Simulation summary

Formula, Space group, Method, Mean Fermi velocity [10⁵ m/s], Elastic constant C11 [GPa], Elastic constant C12 [GPa], Elastic constant C13 [GPa], Elastic constant C33 [GPa], Elastic constant C44 [GPa]
AuGe2Zr, "P4/mmm, No. 123", PBEsol, 6.205, 144.0, 149.2, 100.2, 181.5, 44.99